{"compound": "NiOZr3", "space_group": "Cmcm, orthorhombic", "method": "DFT (PBEsol)", "volume of the unit cell [Å³]": 312.2, "number of atoms in the cell": 20}
{"compound": "AsAuCsRb", "space_group": "Ama2, orthorhombic", "method": "r2SCAN meta-GGA", "cell volume V (Z = 4) [Å³]": 562.6}
{"compound": "Rh2V", "space_group": "I4/mmm, tetragonal", "method": "MACE-MPA-0 (machine-learned potential)", "cell volume V [Å³]": 83.15, "number of formula units Z": 2}
{"compound": "Pu3Si2", "space_group": "P4/mbm", "method": "N12", "conventional cell volume (Z = 2) [Å³]": 218.6}
{"compound": "NO2ScZr", "space_group": "Imma, orthorhombic", "method": "r2SCAN meta-GGA", "cell volume [Å³]": 248.9, "number of atoms in the cell": 20}
{"compound": "fcc nickel", "method": "optB86b-vdW", "unit cell volume [Å³]": 42.48, "number of atoms in the cell": 4, "volume per atom [Å³]": 10.62}
{"compound": "MgAl2Ge2", "space_group": "P-3m1", "method": "r2SCAN meta-GGA", "cell volume [Å³]": 98.00, "number of atoms in the cell": 5}
{"compound": "Mo3W", "space_group": "Cmme, orthorhombic", "method": "EAM (force field)", "volume of the unit cell (16 atoms) [Å³]": 251.3}